Computed values

CrPoCl in Pmmn, orthorhombic was studied in r²SCAN+rVV10, where its ΔH_f equals -0.8 eV/atom. Within r²SCAN+U, NaMn2CrCl8 in P2/m is found to have a ΔH_f of -1.6 eV/atom. Within r2SCAN meta-GGA, the Ba-Ir-Au-Sn compound Ba2IrAu3Sn4 in P-4m2, tetragonal is found to have a ΔH_f of -0.6 eV/atom. Within PET-MAD-S 1.6 (machine-learned potential), ordered Y2Se2.5S0.5 in P-1, triclinic is found to have a ΔH_f of -2.2 eV/atom. Within SCAN+rVV10, ordered Ba0.8Ca0.2O in I4/m, tetragonal is found to have a ΔH_f of -2.9 eV/atom. Within r2SCAN meta-GGA, rubidium potassium tin fluoride (Rb2KSnF8) in P2/m, monoclinic is found to have a ΔH_f of -2.7 eV/atom. Within r²SCAN+rVV10, RaSnS2 in P21/c is found to have a ΔH_f of -1.5 eV/atom. lithium niobium vanadium selenide (Li2NbVSe4) in P-6m2, hexagonal was studied in r2SCAN meta-GGA, where its ΔH_f equals -1.1 eV/atom. Within r2SCAN meta-GGA, ZrNiCuAl in F-43m is found to have a ΔH_f of -0.5 eV/atom. Within DFT-LDA, the Mo-Cu compound MoCu in P4/mmm, tetragonal is found to have a ΔH_f of 0.2 eV/atom. Within HSE06 hybrid DFT, the Mg-Cd-Al compound Mg6CdAl in P4/mmm, tetragonal is found to have a ΔH_f of 0.0 eV/atom. Within r2SCAN meta-GGA, Rb2Mg(H2P2O7)2·2H2O in P-1, triclinic is found to have a ΔH_f of -2.0 eV/atom.